Simulation summary

With r²SCAN+rVV10, we obtain for ZnPbCs2F6 (space group Fm-3m) a total magnetic moment of 0.00 μB per formula unit.